Simulation summary

## InAlP2 (P-4m2), bands: hse06, direction: fastest, kelvin: 300, field: 100, length: 50
ensemble Monte Carlo (on r2SCAN's valleys corrected by HSE06) results
peak drift velocity v_p of electrons: 1.30 10⁷ cm/s
applied field needed to bring electrons to 90% of their highest drift velocity: 61 kV/cm
percentage fall in electron velocity from its maximum on doubling the field: 16 %
electron drift velocity at 100 kV/cm: 1.30 10⁷ cm/s
average carrier energy for electrons under a 100 kV/cm applied field: 0.178 eV
average electron transit velocity for the first 50 nm traveled in a 100 kV/cm field: 1.39 10⁷ cm/s

## Ta5FeRu4 (P4/mmm, tetragonal)
r²SCAN results
local magnetic moment on Fe: 1.98 μB

## ZrNbNiP (P21/m, monoclinic)
r²SCAN results
⟨ε_2^inter⟩ (800–2500 nm): 28

## Sr2VMoO6 (I4/mmm, tetragonal)
r2SCAN+U results
energy above hull (E_hull): 23 meV/atom
calculated density: 5.68 g/cm3

## SiN2 (Pa-3, cubic)
r²SCAN results
lattice dilation term of the bandgap temperature coefficient at room temperature: -0.08 meV/K
lattice expansion contribution to the zero-point renormalization of the band gap: -68 meV
ΔE_g(300 K) from thermal expansion (incl. zero-point): -77 meV

## BaSbS2F (P-1)
r2SCAN with spin–orbit coupling results
SOC-induced valence-band spin splitting: 0.00 meV
spin-splitting parameter α of the valence band: 0.00 eV Å
spin-splitting energy ΔE (CB): 0.00 meV
conduction-band spin-splitting constant α: 0.00 eV Å

## Li2SnGeSe4 (Cm)
PBEsol results
ΔE_f: -0.68 eV/atom

## α-MoSi2 (I4/mmm), dilute Zr solute
r²SCAN results
remark: it replaces Mo; with a chemical potential of -1.41 eV for the replaced atom
heat of solution ΔH_sol from the pure element: 0.02 eV